Computed values

| Crystal | Symmetry | Case | Functional | Cell volume per atom [Å³ per atom] |
|---|---|---|---|---|
| Ag2Li | Fd-3m | biaxial ε∥ = -2%, (001) plane | PBE | 19.5 |
| Cr2TaO6 | P21 | - | HSE06+D3 | 10.2 |